Simulation summary

Q: What does GFN1-xTB (tight binding) give for InAlP₂ (space group P3m1, #156)?
A: The cell volume is 287.6 Å³ and the number of formula units Z is 3.

Q: What does PBEsol+D3 give for Ba₂AuO₂F (space group R3̄m, #166)?
A: The cell volume (hexagonal axes) is 390.2 Å³, the number of formula units Z is 3 and the volume per atom is 21.68 Å³.

Q: What does DFT-PBEsol give for LiFePb₂O₆ (space group R3, #146)?
A: The cell volume (hexagonal axes) is 342.1 Å³ and the number of atoms in the cell is 30.

Task: estimate the DFT (r2SCAN) result for MnGe₃O₈ (space group Cmmm, #65).
Answer: cell volume 223.0 Å³ and number of atoms in the cell 24

Q: What does DFT (r2SCAN) give for Zr3Fe (space group C2/m)?
A: The cell volume is 323.2 Å³ and the number of atoms in the cell is 16.

Q: What does rev-vdW-DF2 give for CaBi₂Se₄ (space group R3̄m, #166)?
A: The cell volume (hexagonal axes, Z = 3) is 594.5 Å³.

Q: What does DFT-PBEsol give for RuAl6 (space group R-3)?
A: The cell volume (hexagonal axes, Z = 3) is 312.8 Å³.

Q: What does DFT-PBEsol give for TaCrN₂ (space group P6̄m2, #187)?
A: The cell volume is 37.70 Å³ and the number of formula units Z is 1.

Task: estimate the PET-OMat-S (machine-learned potential) result for Ir₆NiRu (space group Cmmm, #65).
Answer: cell volume 224.3 Å³ and number of formula units Z 2

Task: estimate the MS2 result for H4NCl (space group P-43m).
Answer: cell volume 56.77 Å³, number of atoms in the cell 6 and volume per atom 9.461 Å³

Task: estimate the DFT (r2SCAN) result for β-sodium borohydride (space group P4₂/nmc, #137).
Answer: cell volume (Z = 2) 107.0 Å³

Q: What does DFT (r2SCAN) give for ordered Ti₀.₅Zr₀.₅Cu (space group P4mm, #99)?
A: The cell volume is 62.84 Å³, the number of atoms in the cell is 4 and the volume per atom is 15.71 Å³.

Task: estimate the DFT (r2SCAN) result for Pb₂Ti₄O₉F₂ (space group C2/m, #12).
Answer: cell volume 424.2 Å³ and number of formula units Z 2

Task: estimate the r2SCAN+rVV10+SOC result for KTlS (space group P2₁/m, #11).
Answer: cell volume 182.9 Å³ and number of atoms in the cell 6

Q: What does DFT (r2SCAN) give for TaWC (space group P4/nmm)?
A: The cell volume is 77.76 Å³ and the number of formula units Z is 2.

Q: What does r2SCAN+SOC give for Mg₂HgSSe₂ (space group P3m1, #156)?
A: The cell volume (Z = 1) is 156.1 Å³.

Q: What does DFT (r2SCAN) give for YMgSi (space group P6̄2m, #189)?
A: The cell volume is 194.4 Å³ and the number of atoms in the cell is 9.

Q: What does r2SCAN+U give for Zn₂Ni₃O₈ (space group R3̄m, #166)?
A: The cell volume (hexagonal axes, 39 atoms) is 385.3 Å³ and the volume per atom is 9.880 Å³.

Task: estimate the hybrid DFT (HSE06) result for Cu₃AgZn₂Si₂S₈ (space group C2, #5).
Answer: cell volume (Z = 2) 608.4 Å³

Q: What does MACE-MPA-0 (machine-learned potential) give for NiSiP₂ (space group P4̄m2, #115)?
A: The cell volume is 67.43 Å³, the number of atoms in the cell is 4 and the volume per atom is 16.86 Å³.

Q: What does DFT (r2SCAN) give for Y3PtIn3Sn2 (space group P-62m)?
A: The cell volume is 219.5 Å³ and the number of atoms in the cell is 9.

Task: estimate the DFT (LDA) result for Ti₅In (space group P4/mmm, #123).
Answer: cell volume (Z = 1) 100.1 Å³

Q: What does DFT-PBEsol give for PdAu₃ (space group Fmmm, #69)?
A: The cell volume (16 atoms) is 261.2 Å³.

Q: What does DFT-PBE give for SrIn₄As₄ (space group P3̄m1, #164)?
A: The cell volume (9 atoms) is 266.3 Å³.